DFT results

r2SCAN predicts that TiV2Sb in P42/mmc (remark: With all its spins parallel, the crystal lies 40 meV per spin above this order in r2SCAN, which is far less than in the model. So its spins don't follow the model, and none of these values can be relied on) has a θCW of -1100 K.

r2SCAN gives AgMg3(CO3)4 in C2 a θCW of 0.81 K.

r2SCAN+U+rVV10 gives LiWCl6 in P1 a θCW of 4.6 K.

r2SCAN gives Ag3TiF8 in C222 a θCW of 120 K.

r2SCAN+rVV10 gives FeIn2Te4 in I-42m a θCW of -110 K.

r2SCAN predicts that Gd3NbO7 in C2221 has a θCW of -16 K.

r2SCAN+U gives BaLaCrTiO6 in F-43m a θCW of -128 K.

r2SCAN+rVV10 predicts that MnP2S8 in P-1 has a θCW of -26 K.

r2SCAN+rVV10 gives GdTeBr in Pmmn a θCW of -21 K.

r2SCAN gives Sr2Ru3O10 in P-1 a θCW of -759 K.

r2SCAN+U gives KCd2MoF8 in P2/m a θCW of 0.66 K.

r2SCAN predicts that GdHSe in P-6m2 has a θCW of -28 K.

r2SCAN+U gives K2Mn(SO4)2·2H2O in P-1 a θCW of -8.6 K.

r2SCAN+U predicts that LiV2O5 in Pmn21 has a θCW of -55 K.

r2SCAN+U gives CuZn2Ta2O8 in C2/c a θCW of 13 K.

r2SCAN gives SrMnRhP2 in I-4m2 a θCW of -913 K.

r2SCAN gives BaRhNbO6 in C2 (remark: Some of its fitted couplings may be false, so none of these values can be relied on) a θCW of -12 K.

r2SCAN+rVV10 predicts that C22H24N4NiO8 in P-1 has a θCW of -1.1 K.

r2SCAN+U predicts that LiCoInF6 in P42nm has a θCW of -0.94 K.

r2SCAN+U gives K3BiNi2O6 in C2/m a θCW of 11 K.

r2SCAN gives KGd(BH4)4 in P21/c a θCW of 0.25 K.

r2SCAN predicts that La5Cu2In in I4/mcm has a θCW of 30 K.

r2SCAN+rVV10 gives Rb2GdYSe4 in P-3m1 a θCW of -10 K.

r2SCAN+U gives NiAsO3 in P1 a θCW of -32 K.

r2SCAN predicts that RbGdMnS3 in Cmcm has a θCW of -203 K.

r2SCAN+rVV10 predicts that C26H30Cu2N4O10 in P-1 has a θCW of -105 K.

r2SCAN+U predicts that NaZnVF6 in P-31c has a θCW of -0.65 K.

r2SCAN+U predicts that RbFe(SeO3)(SeO4) in R-3m has a θCW of -96 K.

r2SCAN gives GdTiO3Cl in C2/m a θCW of -0.76 K.

r2SCAN gives ordered Hf0.5Ti0.5Ga in I41md (remark: The state that began with all its spins parallel has lost its moments, and lies 10 meV per spin above this order in r2SCAN, which is far less than parallel spins do in the model. So its spins don't follow the model, and none of these values can be relied on) a θCW of -114 K.

r2SCAN gives RbCr(SeO4)2 in P-3 a θCW of -3.2 K.

r2SCAN+U predicts that FeB4O7 in P21/m has a θCW of -14 K.